First-principles data

Q: What does HSE06 hybrid DFT give for the indium selenide In$_2$Se (I4$_1$/amd, tetragonal)?
A: The theoretical band gap is 0.00 eV.

Q: What does DD-RSH-CAM give for ScTlSe$_2$O$_8$ (P$\bar{3}$m1, trigonal)?
A: The theoretical band gap is 7.65 eV.

Task: estimate the HSE06 hybrid DFT result for the zinc cobalt iron oxide Zn$_3$CoFe$_8$O$_{16}$ (P$\bar{4}$m2, tetragonal).
Answer: theoretical band gap 2.07 eV

Q: What does r2SCAN+U give for MgNiPuO₆ (C2/c)?
A: The theoretical band gap is 0.97 eV.

Q: What does HSE06 hybrid DFT give for the sodium arsenide Na$_2$As$_3$ (Fmmm, orthorhombic)?
A: The theoretical band gap is 0.00 eV.

Q: What does r2SCAN+SOC give for the (110) surface of Hf2PdCu (P4/mmm) (9.2 Å film)?
A: The theoretical band gap is 0.00 eV.

Task: estimate the HSE06 hybrid DFT result for NiCuP (F-43m).
Answer: theoretical band gap 0.00 eV

Task: estimate the r2SCAN meta-GGA result for Zr8Rh (I4/mmm).
Answer: theoretical band gap 0.00 eV